compound & symmetry & method & result \\
\hline
Ga2 Pd1 V1 & P4/mmm & PET-OMat-S (machine-learned potential) & unit cell volume 58.43 Å³; number of formula units Z 1 \\
Al1 Ta1 Ti1 W1 & Pmmm & r2SCAN meta-GGA & cell volume (4 atoms) 65.16 Å³ \\
BaSrHf2O6 & Pm & HSE06 hybrid DFT & cell volume V 211.7 Å³; number of formula units Z 1; volume per atom 21.17 Å³ \\
B2 C1 Ni2 Tm1 & I4/mmm & DFT (PBE) & cell volume (12 atoms) 128.3 Å³ \\
In1 Tc2 Zr3 & P4/mmm & r2SCAN+rVV10 & unit-cell volume 114.2 Å³; number of atoms in the cell 6 \\
YPt2InP & P4/nmm & DFT (PBEsol) & unit cell volume (10 atoms) 191.1 Å³; volume per atom 19.11 Å³ \\
Ag2 Gd1 In1 & Pm-3m & PET-OMat-S (machine-learned potential) & volume of the unit cell 364.1 Å³; number of atoms in the cell 16 \\
Ag1 Ge2 Sb3 & Cc & r2SCAN+rVV10 & unit cell volume 705.8 Å³; number of formula units Z 4 \\
Ba1 Cu1 Ir4 Sb3 Sr1 & I2$_1$2$_1$2$_1$ & DFT (PBEsol) & unit-cell volume (40 atoms) 838.1 Å³; volume per atom 20.95 Å³ \\
Mo4 Nb3 Ta1 & Pmmm & optB88-vdW & unit cell volume 135.0 Å³; number of atoms in the cell 8 \\
Hg3ZnSTe3 & R3m & DFT-LDA & unit cell volume (hexagonal axes) 716.6 Å³; number of formula units Z 3 \\
C8 Ir1 Sc15 & P3m1 & r2SCAN meta-GGA & volume of the unit cell (24 atoms) 417.1 Å³ \\
Pt3 Rh4 Se13 & P3 & r2SCAN+rVV10 & unit cell volume (Z = 2) 797.2 Å³; volume per atom 19.93 Å³ \\
Mg3 S5 Zn2 & I4/mmm & DFT-LDA & volume of the unit cell 330.6 Å³; number of atoms in the cell 20 \\
ScZnInC2 & P-4m2 & PET-OMAD-S (machine-learned potential) & cell volume (5 atoms) 75.44 Å³ \\
BaAlAs2O8 & P-3m1 & MACE-MPA-0 (machine-learned potential) & volume of the conventional unit cell (12 atoms) 188.6 Å³ \\
RbNaHgF6 & P312 & r2SCAN meta-GGA & cell volume V (Z = 1) 174.2 Å³ \\
Cd1 Te2 Zn1 & P-4m2 & PET-OMAD-S (machine-learned potential) & conventional cell volume 124.1 Å³; number of formula units Z 1; volume per atom 31.02 Å³ \\
Hf1 O8 Ti2 V1 & Cmmm & DFT (PBEsol) & unit cell volume 258.3 Å³; number of formula units Z 2 \\
Er2 Nd1 S6 Tl3 & C2/m & r2SCAN+rVV10 & unit cell volume 623.5 Å³; number of formula units Z 2 \\
Os1 Th1 & Cmcm & r2SCAN+rVV10 & unit cell volume (Z = 4) 181.6 Å³ \\
O2 Ti1 & P4$_1$2$_1$2 & r2SCAN meta-GGA & unit cell volume (Z = 8) 291.1 Å³ \\
Ga2AlBN4 & P3m1 & r2SCAN meta-GGA & unit-cell volume 78.54 Å³; number of atoms in the cell 8; volume per atom 9.818 Å³ \\
B1 Co6 & Cmcm & r2SCAN meta-GGA & unit cell volume 280.0 Å³; number of atoms in the cell 28; volume per atom 10.00 Å³ \\